Formula; Symmetry; System; Theory; Remark; Result
gamma-Ge4O9Pb; -; holes; r2SCAN+SOC; -; "Seebeck coefficient at 300 K (doping 1e+18 per cm³) 746 μV/K; Seebeck coefficient at 300 K (doping 1e+19 per cm³) 548 μV/K; Seebeck coefficient at 300 K (doping 1e+20 per cm³) 350 μV/K; Seebeck coefficient at 300 K (doping 1e+21 per cm³) 160 μV/K"
Ag2CdS3SeSn; Cm; holes; r2SCAN+SOC; The undoped crystal's own electrons and holes change the coefficient by 10 μV/K or more up to 10¹⁸ per cm³ at 600 K and up to 10¹⁹ at 900 K, and the second set's often at heavier doping and lower temperature too. Those values, of which some even have their sign reversed, hang on the gap, and on giving electrons and holes the same relaxation time. r2SCAN usually makes a gap too narrow. HSE06 gives these bands a gap of 1.14 eV; "Seebeck coefficient at 300 K (doping 1e+18 per cm³) 522 μV/K; Seebeck coefficient at 300 K (doping 1e+19 per cm³) 328 μV/K; Seebeck coefficient at 300 K (doping 1e+20 per cm³) 166 μV/K; Seebeck coefficient at 300 K (doping 1e+21 per cm³) 81 μV/K"
InO6Y3; R-3; holes; HSE06+SOC; -; "Seebeck coefficient at 300 K (doping 1e+18 per cm³) 745 μV/K; Seebeck coefficient at 300 K (doping 1e+19 per cm³) 546 μV/K; Seebeck coefficient at 300 K (doping 1e+20 per cm³) 348 μV/K; Seebeck coefficient at 300 K (doping 1e+21 per cm³) 150 μV/K"
AsCuGa2S2; I-4m2; holes; r2SCAN+SOC; The undoped crystal's own electrons and holes change the coefficient by 10 μV/K or more up to 10¹⁹ per cm³ at 600 K and up to 10¹⁹ at 900 K, and the second set's often at heavier doping and lower temperature too. Those values, of which some even have their sign reversed, hang on the gap, and on giving electrons and holes the same relaxation time. r2SCAN usually makes a gap too narrow. HSE06 gives these bands a gap of 1.14 eV; "Seebeck coefficient at 300 K (doping 1e+18 per cm³) 547 μV/K; Seebeck coefficient at 300 K (doping 1e+19 per cm³) 351 μV/K; Seebeck coefficient at 300 K (doping 1e+20 per cm³) 174 μV/K; Seebeck coefficient at 300 K (doping 1e+21 per cm³) 64 μV/K"
Ag2GaInTe4; I-42m; holes; r2SCAN+SOC; The undoped crystal's own electrons and holes change the coefficient by 10 μV/K or more up to 10¹⁸ per cm³ at 300 K, up to 10¹⁹ at 600 K and up to 10²⁰ at 900 K, and the second set's often at heavier doping and lower temperature too. Those values, of which some even have their sign reversed, hang on the gap, and on giving electrons and holes the same relaxation time. r2SCAN usually makes a gap too narrow. HSE06 gives these bands a gap of 0.43 eV; "Seebeck coefficient at 300 K (doping 1e+18 per cm³) 126 μV/K; Seebeck coefficient at 300 K (doping 1e+19 per cm³) 192 μV/K; Seebeck coefficient at 300 K (doping 1e+20 per cm³) 102 μV/K; Seebeck coefficient at 300 K (doping 1e+21 per cm³) 37 μV/K"
ClPrTe; P4/nmm; electrons as charge carriers; HSE06; -; "Seebeck coefficient at 300 K (doping 1e+18 per cm³) -373 μV/K; Seebeck coefficient at 300 K (doping 1e+19 per cm³) -185 μV/K; Seebeck coefficient at 300 K (doping 1e+20 per cm³) -54 μV/K"
Li8Nb7O24Ta; R3; holes; HSE06+SOC; -; "Seebeck coefficient at 300 K (doping 1e+18 per cm³) 702 μV/K; Seebeck coefficient at 300 K (doping 1e+19 per cm³) 504 μV/K; Seebeck coefficient at 300 K (doping 1e+20 per cm³) 311 μV/K; Seebeck coefficient at 300 K (doping 1e+21 per cm³) 142 μV/K"
Cd(H2PO3)2·H2O; P-1; holes; r2SCAN+SOC; -; "Seebeck coefficient at 300 K (doping 1e+18 per cm³) 703 μV/K; Seebeck coefficient at 300 K (doping 1e+19 per cm³) 505 μV/K; Seebeck coefficient at 300 K (doping 1e+20 per cm³) 308 μV/K; Seebeck coefficient at 300 K (doping 1e+21 per cm³) 122 μV/K"
Li3O4Sb; P2/c; electrons as charge carriers; HSE06+SOC; -; "Seebeck coefficient at 300 K (doping 1e+18 per cm³) -420 μV/K; Seebeck coefficient at 300 K (doping 1e+19 per cm³) -228 μV/K; Seebeck coefficient at 300 K (doping 1e+20 per cm³) -77 μV/K"
rocksalt CdO; -; electrons as charge carriers; r2SCAN+SOC; The undoped crystal's own electrons and holes change the coefficient by 10 μV/K or more up to 10¹⁸ per cm³ at 300 K, up to 10¹⁹ at 600 K and up to 10¹⁹ at 900 K, and the second set's often at heavier doping and lower temperature too. Those values hang on the gap, and on giving electrons and holes the same relaxation time. r2SCAN usually makes a gap too narrow. HSE06 gives these bands a gap of 0.88 eV; "Seebeck coefficient at 300 K (doping 1e+18 per cm³) -66 μV/K; Seebeck coefficient at 300 K (doping 1e+19 per cm³) -85 μV/K; Seebeck coefficient at 300 K (doping 1e+20 per cm³) -24 μV/K"
AlAs2O7Rb; P-1; electrons as charge carriers; r2SCAN+SOC; -; "Seebeck coefficient at 300 K (doping 1e+18 per cm³) -403 μV/K; Seebeck coefficient at 300 K (doping 1e+19 per cm³) -212 μV/K; Seebeck coefficient at 300 K (doping 1e+20 per cm³) -68 μV/K"
Cs3PtH5; P4/mbm; holes; HSE06+SOC; -; "Seebeck coefficient at 300 K (doping 1e+18 per cm³) 448 μV/K; Seebeck coefficient at 300 K (doping 1e+19 per cm³) 254 μV/K; Seebeck coefficient at 300 K (doping 1e+20 per cm³) 95 μV/K"
CH3NH3AsO2·H2O; P2_1; holes; r2SCAN+SOC; -; "Seebeck coefficient at 300 K (doping 1e+18 per cm³) 592 μV/K; Seebeck coefficient at 300 K (doping 1e+19 per cm³) 393 μV/K; Seebeck coefficient at 300 K (doping 1e+20 per cm³) 196 μV/K; Seebeck coefficient at 300 K (doping 1e+21 per cm³) 35 μV/K"
monoclinic GeP; C2/m; electrons; r2SCAN+SOC; The undoped crystal's own electrons and holes change the coefficient by 10 μV/K or more up to 10¹⁹ per cm³ at 900 K, and the second set's often at heavier doping and lower temperature too. Those values hang on the gap, and on giving electrons and holes the same relaxation time. r2SCAN usually makes a gap too narrow. HSE06 gives these bands a gap of 1.10 eV; "Seebeck coefficient at 300 K (doping 1e+18 per cm³) -484 μV/K; Seebeck coefficient at 300 K (doping 1e+19 per cm³) -293 μV/K; Seebeck coefficient at 300 K (doping 1e+20 per cm³) -144 μV/K; Seebeck coefficient at 300 K (doping 1e+21 per cm³) -63 μV/K"
Ca2Pd(PO4)2; C2/m; holes; r2SCAN+SOC; The holes are so heavy that they may hop rather than move in bands, which the calculation assumes; "Seebeck coefficient at 300 K (doping 1e+18 per cm³) 775 μV/K; Seebeck coefficient at 300 K (doping 1e+19 per cm³) 577 μV/K; Seebeck coefficient at 300 K (doping 1e+20 per cm³) 377 μV/K; Seebeck coefficient at 300 K (doping 1e+21 per cm³) 171 μV/K"
ordered Mg0.5Cd0.5S; P-4m2; holes; HSE06+SOC; -; "Seebeck coefficient at 300 K (doping 1e+18 per cm³) 588 μV/K; Seebeck coefficient at 300 K (doping 1e+19 per cm³) 393 μV/K; Seebeck coefficient at 300 K (doping 1e+20 per cm³) 214 μV/K; Seebeck coefficient at 300 K (doping 1e+21 per cm³) 90 μV/K"